Computed values

GW (G0W0@r²SCAN) run on BaTe2O6 in #63 finished: computed band gap = 4.00 eV
DFT (r2SCAN) run on AgTi2S4 in #227 finished: states at the Fermi level = 0.38 per eV per atom
DFT (r2SCAN) run on NaTlMgF6 in P42nm finished: electron mass (in the ab plane) = 0.76 m_e, electron mass (along c) = 0.74 m_e
SOGGA run on CuGe2As3 in #9, pressure: 1.5 GPa finished: volume = 21.2 Å³ per atom
DFT (r2SCAN) run on Fe3VSe4 in P-4, at 600 K finished: cubic forces at classical thermal displacements percent of harmonic = 29, four phonon percent of heat carrying phonons scattering = 26, tunnelling percent of conductivity = 3
DFT (r2SCAN) run on SrCa3Cd2 in P6/mmm finished: least plasma energy over polarisations = 2.91 eV, ratio of the second-greatest to the greatest of the three principal plasma energies = 0.73, share of sunlight that a flat surface absorbs = 28 %, transmittance of daylight through a film 10 nm thick = 58 %, plasmonic quality −ε1/ε2 at 350 nm = 0.34, reflectance at 350 nm = 30 %
DFT (r2SCAN) run on La4Bi2O in #139 finished: net magnetic moment = 0.00 μB per atom
r²SCAN+D3(BJ)-ATM run on hafnium germanate in #125 (remark: doubtful) finished: hole mass (harmonic mean over directions) = 2.074 m_e
r²SCAN+rVV10 run on AuSb2S2 in #11 finished: mean Bader basin volume (Au) = 28.8 Å³, mean Bader basin volume (Sb) = 22.7 Å³, mean Bader basin volume (S) = 27.2 Å³
r²SCAN+U run on NiCo(TeO3)2 in #5 finished: isochoric specific heat at 298 K = 0.417 J/(g K)
hybrid DFT (HSE06) run on MgAuPtAl in #216, constrained to the MgRhPtAl lattice finished: density of states within about 0.2 eV of the Fermi level = 0.220 states/eV per atom, mean Fermi velocity = 14.13 10⁵ m/s
hybrid DFT (HSE06) run on monoclinic hafnium oxide, defect pair of a W atom occupying a Hf lattice site and a Ca atom occupying a Hf lattice site finished: binding energy (positive if they attract) (Ca_Hf(-2) + W_Hf(+2) → Ca_Hf–W_Hf(0)) = 1.21 eV, binding energy (positive if they attract) (Ca_Hf(-2) + W_Hf(+1) → Ca_Hf–W_Hf(-1)) = 0.68 eV, binding energy (positive if they attract) (Ca_Hf(-2) + W_Hf(0) → Ca_Hf–W_Hf(-2)) = 0.16 eV, binding energy (positive if they attract) (Ca_Hf(-2) + W_Hf(-1) → Ca_Hf–W_Hf(-3)) = -0.32 eV
DFT (r2SCAN) run on ScFe4In in F-43m finished: site moments (Sc) = -0.47 μB, site moments (Fe) = 2.71 μB, site moments (In) = -0.09 μB
DFT (PBEsol) run on HfRuRhAl in #216 finished: volume = 14.9 Å³ per atom
DFT (r2SCAN) run on Os2VGa in Fm-3m, (111) surface finished: surface energy = 3.17 J/m²
PET-OMat-S (machine-learned potential) run on IrNi3Ge2Si2 in #6, [001] axis strained uniaxially by +2.4% finished: volume = 13.7 Å³ per atom